DFT results

When YScPt2Bi2 in P-4m2 is calculated with PW91, the unit-cell volume (Z = 1) is 147.0 Å³ and the volume per atom is 24.50 Å³. When Co4PtNi3 in R3m is calculated with EAM (force field), the unit-cell volume (hexagonal axes) is 276.3 Å³ and the number of atoms in the cell is 24. We ran PBE on InGa2AlSb4 in Cm and found that its unit-cell volume is 505.5 Å³ and its number of formula units Z is 2. When Mn5Ga in Cmmm is calculated with r2SCAN, the unit-cell volume (12 atoms) is 176.3 Å³ and the volume per atom is 14.69 Å³. When Sc8Mg5Al7 in R-3m is calculated with PBE, the unit-cell volume (hexagonal axes) is 1216 Å³, the number of formula units Z is 3 and the volume per atom is 20.27 Å³. We ran PET-OMat-S (machine-learned potential) on ZnTa3B8 in P6/mmm and found that its unit-cell volume is 111.4 Å³ and its number of atoms in the cell is 12. When AlHTe in I4122 is calculated with r2SCAN, the unit-cell volume is 710.9 Å³ and the number of formula units Z is 8. When BaMgBi2 in I4/mmm is calculated with r2SCAN+rVV10, the unit-cell volume (Z = 4) is 543.4 Å³. We ran PET-OMat-S (machine-learned potential) on rutile VO2 in P42/mnm (remark: doubtful: it relaxed to a cell whose proportions differ from the given one's by over 8%) and found that its unit-cell volume (6 atoms) is 61.82 Å³. When Y2Ru2CP2 in C2/m is calculated with r2SCAN, the unit-cell volume (14 atoms) is 230.4 Å³ and the volume per atom is 16.46 Å³. We ran MACE-MPA-0 (machine-learned potential) on BiSbTi4O11 in Cm and found that its unit-cell volume (34 atoms) is 432.1 Å³. We ran PBE on antiperovskite Ca3PbO and found that its unit-cell volume (5 atoms) is 115.8 Å³ and its volume per atom is 23.15 Å³. When La2Ni9Si in Cmmm is calculated with r2SCAN, the unit-cell volume is 336.2 Å³ and the number of atoms in the cell is 24. When MgSnPAs in Cc is calculated with r2SCAN, the unit-cell volume (Z = 4) is 420.7 Å³. When Ti6AlGa2N3 in C2/c is calculated with PBEsol, the unit-cell volume is 613.4 Å³, the number of formula units Z is 4 and the volume per atom is 12.78 Å³. When Hf6NbC4N3 in R3m is calculated with PET-OMat-S (machine-learned potential), the unit-cell volume (hexagonal axes) is 507.3 Å³ and the number of atoms in the cell is 42.